- CuAuSn [I4/mmm]: PBEsol + spin-orbit coupling ΔSC 0.049 meV, London penetration length 34 nm, coherence length ξ 3000 nm, Sommerfeld constant γ including the electron-phonon factor (1 + λ) 3.2 mJ/(K² mol of formula units), Fermi-level density of states g(EF) summed over spin 0.31 per eV per atom, free-carrier plasma frequency 7.0 eV
- MgAgZn4 [F-43m]: r²SCAN ΔSC 0.018 meV, London penetration length 37 nm, coherence length ξ 8300 nm, Sommerfeld constant γ including the electron-phonon factor (1 + λ) 4.8 mJ/(K² mol of formula units), Fermi-level density of states g(EF) summed over spin 0.25 per eV per atom, free-carrier plasma frequency 6.3 eV
- β-LiSn [I41/amd]: PBEsol + spin-orbit coupling ΔSC 0.034 meV, London penetration length 50 nm, coherence length ξ 3700 nm, Sommerfeld constant γ including the electron-phonon factor (1 + λ) 1.5 mJ/(K² mol of formula units), Fermi-level density of states g(EF) summed over spin 0.23 per eV per atom, free-carrier plasma frequency 4.7 eV
- Zr3Si2 [P4/mbm]: r²SCAN ΔSC 0.077 meV, London penetration length 66 nm, coherence length ξ 660 nm, Sommerfeld constant γ including the electron-phonon factor (1 + λ) 13 mJ/(K² mol of formula units), Fermi-level density of states g(EF) summed over spin 0.78 per eV per atom, free-carrier plasma frequency 3.5 eV